DFT results

Calculations on α-cobalt sulphate (calculated at 600 K) with r2SCAN+U yield a lattice contribution to the thermal conductivity parallel to a of 4.0 W/mK, a lattice thermal conductivity along the b axis of 2.9 W/mK and a lattice thermal conductivity along the c axis of 2.9 W/mK.